r²SCAN predicts that the (10-10) surface of Ba3YRu2O9 (space group P63/mmc) (ending in half a plane of Ba2Y2 over O, from the bulk band edges) has a surface electron affinity of 1.60 eV.
r²SCAN predicts that VAg₂BaS₄ (space group No. 23) has a bulk over shear modulus of 2.61, a longitudinal sound speed of 3.61 km/s, a transverse sound speed of 1.82 km/s, a mean sound speed of 2.04 km/s, a Debye temperature of 212 K and a minimum lattice thermal conductivity of 0.49 W/(m K).
MEAM (force field) gives B19 PtV (+1.5% uniaxial deformation along [001]) a lowest optical phonon at the zone centre (negative if imaginary) of 85.58 cm⁻¹.
r²SCAN predicts that La3Ir2Ga4 (space group C2/m) has an elastic constant (C46) of -0.6 GPa.
r2SCAN+rVV10 gives Zn2(SeO3)Cl2 (space group P21/c) an electron mass within layers of 2.6 m_e, an electron density of states mass of 2.8 m_e, an effective density of conduction states at 300 K of 1.2e+20 per cm³, a distance to the next conduction band of 0.11 eV, a hole mass of 4.2 m_e and a hole mass within layers of 4.9 m_e.
r2SCAN + SOC gives K3AuBr2 (space group I4/mmm) a valence spin splitting of 0.00 meV, a valence spin splitting coefficient α of 0.00 eV Å, a conduction spin splitting of 0.00 meV and a conduction spin splitting coefficient α of 0.00 eV Å.
r2SCAN+U predicts that TbCrO3 (space group Pnma) (at 600 K) has a lattice thermal conductivity within one 100 nm grain (a) of 3.3 W/(m K), a lattice thermal conductivity within one 100 nm grain (b) of 3.3 W/(m K) and a lattice thermal conductivity within one 100 nm grain (c) of 3.1 W/(m K).
r²SCAN predicts that TaMo (space group Cmmm) has a width of hyperbolic range of 0.00 eV and a mean interband ε2 from 800 to 2500 nm of 30.